Task: estimate the r2SCAN meta-GGA result for Y₂LaS₄ (space group Cmcm).
Answer: bulk resistivity times mean free path along the axis where the product is largest 139 ×10⁻¹⁶ Ω m²

Task: estimate the LAK result for Ag2CuPO4 (space group P1) (-0.8% uniaxial strain along [001]).
Answer: CBM effective mass 0.86 m_e

Q: What does r2SCAN+rVV10 give for Li2TeO3 (space group C2/c)?
A: The specific heat at constant volume at 298 K is 0.582 kJ/(kg K).

Q: What does r2SCAN+U+rVV10 give for V₃Na₂Br₈ (space group R3̄m)?
A: The ab-plane hole mass is 14 m_e.

Q: What does r2SCAN meta-GGA give for stishovite (SiO2) (space group P42/mnm)?
A: The B0 is 312 GPa.
Measurements on it find a bulk modulus of 306 GPa (stishovite, adiabatic).

Q: What does HSE06 hybrid DFT give for a (112̄0) thin film of Ti₂O₃ (thickness ≈ 8 Å, Se substituted for the outermost O)?
A: The mean density of states in a window of roughly ±0.2 eV centred on EF is 0.373 states/eV per atom.

Task: estimate the r2SCAN meta-GGA result for Pt₇Co₅ (space group Cm).
Answer: N(EF) 0.61 per eV per atom

Task: estimate the r2SCAN+U and HSE06 result for Mg2MnVO6 (space group P1).
Answer: ν of the strongest IR band 534 cm^-1, absolute infrared intensity of the most intense band 1090 km/mol, total infrared absorption intensity 12544 km/mol and wavenumber of the highest-lying longitudinal polar phonon 823 cm^-1

Q: What does r2SCAN meta-GGA give for In₃Pt₂Sr (space group Cmcm)?
A: The computed Eg is 0.0 eV.

Q: What does r2SCAN meta-GGA give for BeK₂O₂ (space group P2₁/c)?
A: The energy offset between the first and second valence bands is 0.00 eV.

Task: estimate the r2SCAN meta-GGA result for Ga₄SiO₈ (space group C2/m) (biaxially strained by +1.5% in the (001) plane).
Answer: first-shell Si bond distance (max.) 1.896 Å and strain perpendicular to the (001) plane -1.002 %

Q: What does MACE-MPA-0 (machine-learned potential) give for VRuNiPt (space group Pmmm)?
A: The V/N is 13 Å³ per atom.

Q: What does r2SCAN+D4 give for β-Si₃N₄ (space group P6₃/m) (applied [0001]–[112̄0] shear of +3.38%)?
A: The computed Eg is 5.0 eV.
In experiments on unstrained Si3N4 (amorphous), the band gap is 5.0 eV (approximate value).

Task: estimate the r2SCAN+D4 result for the ZnCd₂SSe₂(112̄0) surface (space group P3m1) (t_film = 6.2 Å).
Answer: surface electron affinity (EA) 3.9 eV

Task: estimate the r2SCAN meta-GGA result for CaCuScS3 (space group Cmcm).
Answer: computed Eg 1.2 eV

Q: What does r2SCAN+U give for VSn₂Ba₃O₉ (space group C2/m)?
A: The ΔE to next VB (same spin) is 0.97 eV.

Q: What does r2SCAN meta-GGA give for AuPdCa (space group Imma)?
A: The width of the hyperbolic frequency range is 0.00 eV and the mean ε2 over 800–2500 nm (interband only, no Drude term) is 40.

Task: estimate the r2SCAN+rVV10 result for P63/mmc Ti3Al(20-21) on C2/m Ca3V2O8(11-2).
Answer: shortest interatomic distance across the interface 1.94 Å and interface dipole potential 0.91 eV

Task: estimate the r2SCAN meta-GGA result for AlIn₂MnTi₄ (space group P4/mmm).
Answer: B0 102 GPa

Q: What does HSE12s give for CoZrC (space group P6̄2m)?
A: The magnetic moment per atom is 0.5 Bohr magnetons per atom.

Task: estimate the DFT-LDA result for Rh₂RuHf₃ (space group P4/mmm) (at p = 16 GPa).
Answer: mean density of states in a window of roughly ±0.2 eV centred on EF 0.747 states/eV per atom

Task: estimate the r2SCAN meta-GGA result for B-Ta₂O₅ (space group C2/c).
Answer: phononic thermal conductivity κph parallel to the crystallographic a axis at 300 K from the BTE at the r2SCAN level 7.04 W/mK, BTE-calculated b-direction phonon thermal conductivity κph at 300 K in r2SCAN 9.80 W/mK, phonon thermal conductivity along the c axis at 300 K from r2SCAN Boltzmann transport calculations 10.93 W/mK, phonon mean free path at which the normalized cumulative κL reaches 0.5 (BTE with r2SCAN, T = 300 K) 44.9 nm, Γ_4ph/Γ_total of heat-carrying phonons at 300 K (r2SCAN, BTE) 5.0 % and κ_lat/α_linear (r2SCAN, 300 K) 2.79 MW/m
Experimentally, Ta2O5 (phase not stated) has a thermal conductivity of 0.12 W/(m K) (cross-plane, 0.5-2.0 um sputtered film on silicon).

Q: What does r2SCAN meta-GGA give for NiZrH₃ (space group Cmcm) (remark: metallic, and in good metals electrons carry most of the heat)?
A: The B/G ratio is 2.19, the vl is 6.34 km/s, the transverse speed of sound is 3.38 km/s, the Debye velocity is 3.77 km/s, the Debye temperature is 564 K and the κL,min is 1.8 W/mK.

Q: What does r2SCAN meta-GGA give for Ti6NiSb6 (space group P-62m)?
A: The magnetic moment per atom is 0.0 Bohr magnetons per atom.